At the r²SCAN+rVV10 level, NbN (space group P-6m2) (partner: Zn(0001), face: (1 0 0)) shows a r2SCAN+rVV10 work of adhesion W_ad with Zn(0001) of 2.67 J/m² and an adhesion-to-cohesion ratio for contact with zinc (0001) at the r²SCAN-rVV10 level of 2.25.